DFT (PBEsol) gives tetragonal Ag₆PNbS₈ (P-4m2) a unit-cell volume of 452.4 Å³ and a number of formula units Z of 1.

HISS predicts that tetragonal ordered PdIn₀.₅Al₀.₅ (P4/mmm) has a unit-cell volume (4 atoms) of 62.89 Å³.

r2SCAN+rVV10 predicts that monoclinic AgZnGaTe₃ (Cm) has a unit-cell volume (Z = 2) of 353.9 Å³.

r2SCAN+rVV10 gives PtSc6Cl10 (P-1) a unit-cell volume (17 atoms) of 402.2 Å³ and a volume per atom of 23.66 Å³.